Within r2SCAN+rVV10, Xe(100) [Fm-3m]/Ba3P4(010) [Fdd2], coincidence cell 3 is found to have a work of separation per unit area of 0.145 J m⁻², a minimum distance across the interface d_min of 3.81 Å and an interface dipole barrier of -0.225 eV. Te2W [P-6m2, #187] was studied in hybrid DFT (HSE06), where its theoretical minimum vertical gap between the valence and conduction bands equals 1.39 eV, its theoretical E_g (with SOC) equals 0.97 eV and its theoretical minimum direct band gap with spin-orbit coupling equals 0.97 eV. Measurements on Te2W (1T', 6-layer polytype) find a band gap of 0.06 eV (quantum spin Hall monolayer on bilayer graphene/6H-SiC, scanning tunneling spectroscopy). Within DFT (r2SCAN), Mg2AgZnGa [P21/m] (remark: metallic, and in good metals electrons carry most of the heat) is found to have a Pugh's ratio B/G of 2.63, a longitudinal speed of sound of 4.26 km/s, a shear wave velocity of 2.14 km/s, an average sound velocity of 2.40 km/s, a Debye temperature θ_D of 272 K and a κ_min of 0.69 W/m·K. Within DFT (r2SCAN), LaRu2YZn [Imm2, #44] is found to have an imaginary dielectric function ε_2 (interband only) at 3 eV of 18 and an imaginary dielectric function ε_2 (interband only) at 5 eV of 6.5. the (0001) B6GaTa2Zr2 surface [P3m1, #156] was studied in DFT (r2SCAN), where its surface formation energy equals 2.41 J m⁻². CoO12Pu3Rb2 [R-3m, #166] was studied in hybrid DFT (HSE06), where its theoretical minimum vertical gap between the valence and conduction bands equals 2.31 eV. BaIn6Ni [P4/mmm, #123] was studied in DFT (r2SCAN), where its interband ε_2 averaged over 800–2500 nm equals 32. Y2MnPd3Si4 [P-4m2] was studied in DFT (r2SCAN), where its magnetic moment equals 0.00 Bohr magnetons per atom. A random alloy of Zn0.75Mg0.25GeO3 [R-3] was studied in hybrid DFT (HSE06), where its theoretical E_g (with SOC) equals 4.70 eV, its theoretical minimum vertical gap between the valence and conduction bands equals 4.96 eV and its theoretical E_g bowing factor equals 0.54 eV. C2H8CdCl2N4S2 [Pmn2_1, #31] was studied in r2SCAN+rVV10, where its electron density-of-states effective mass equals 1.2 m0, its conduction-band effective DOS at 300 K equals 3.5e+19 cm^-3, its energy separation to the next conduction band equals 0.19 eV, its effective hole mass equals 2.7 m0, its hole DOS effective mass equals 2.8 m0 and its effective density of states for holes at T = 300 K equals 1.2e+20 cm^-3. FeGa2La [Cmcm, #63] was studied in DFT (r2SCAN), where its electric field gradient V_zz at Ga equals 6.89 ×10²¹ V/m², its EFG asymmetry parameter η at the Ga site equals 0.14, its Ga quadrupolar coupling constant C_Q (absolute value) equals 28.5 MHz and its highest nuclear quadrupole resonance frequency of gallium equals 14.3 MHz. C7HfTa13 [P3, #143] was studied in DFT (r2SCAN), where its E_f equals -0.70 eV atom⁻¹. the (01-120) Cd4Te5Zn surface [R3m, #160] (top layer Cd4Te5Zn, then Cd4Te5Zn) was studied in r2SCAN+rVV10, where its mean E_surf equals 0.37 J m⁻² and its isotropic part of the mean tensile surface stress equals 0.3 N/m. Cd2STe [R3m, #160] was studied in r2SCAN+rVV10, where its formation energy relative to the convex hull equals 52 meV per atom, its E_coh equals 2.66 eV atom⁻¹, its theoretical density equals 5.40 g/cm^3 and its SOC-corrected formation energy equals -0.594 eV atom⁻¹. Within PET-OMat-S (machine-learned potential), Cr2Mn2NbTa [Imm2, #44] is found to have a lowest zone-center optical phonon frequency (negative if imaginary) of 138.6 cm^-1. AlCaCsF6 [Imma, #74] was studied in DFT (r2SCAN), where its m*_h,b equals 4.2 m0, its effective hole mass along the crystallographic c axis equals 17 m0 and its m_h* along a equals 26 m0. CuMg4Y [Pmma, #51] was studied in DFT (r2SCAN), where its yttrium 4d density of states at the Fermi energy per eV per yttrium atom equals 1.37 and its copper 3d density of states at the Fermi energy per eV per copper atom equals 0.047. Within rigid-ion Morse (force field), O3Sr2Zn [Immm, #71] is found to have a volume of 15.0 Å^3/atom. SrLaCuSbO6 [Pc] was studied in DFT (r2SCAN), where its formation energy relative to the convex hull equals 31 meV per atom, its E_coh equals 5.27 eV atom⁻¹, its theoretical density equals 6.55 g/cm^3 and its SOC-corrected formation energy equals -2.348 eV atom⁻¹. RhIrGa2 [P4/mmm] was studied in DFT (r2SCAN), where its plasma frequency equals 5.01 eV, its root mean square (RMS) electron velocity on the Fermi surface equals 6.22 ×10⁵ m/s, its product of resistivity and mean free path equals 15.4 ×10⁻¹⁶ Ω m², its minimum plasma frequency equals 4.86 eV, its plasma frequency along the direction where it is highest equals 5.09 eV and its ρ × λ (best axis) equals 15.0 ×10⁻¹⁶ Ω m². Within DFT (r2SCAN), CrLiSe2 [R3m, #160] is found to have a theoretical density of 4.473 g/cm^3, a mean distance to the closest neighbouring atom of 2.529 Å, a unit-cell edge length a of 3.709 Å, a unit cell dimension c of 20.28 Å and an avg. NN distance at the Li site (5 neighbors) of 2.642 Å. CaCdI6Sr [P312, #149] was studied in r2SCAN+D3(BJ) (remark: doubtful), where its conduction-band effective mass equals 0.47 m0. Al3Sc12Y [P4/mmm, #123] was studied in DFT (r2SCAN), where its yttrium 4d density of states at the Fermi energy per eV per yttrium atom equals 1.12, its scandium 3d density of states at the Fermi energy per eV per scandium atom equals 0.90 and its aluminum 3p density of states at the Fermi energy per eV per aluminum atom equals 0.19. Within DFT (r2SCAN), SrIr2Al10 [Cmcm] is found to have a density of states at the Fermi level with spin-orbit coupling of 0.14 per eV per atom.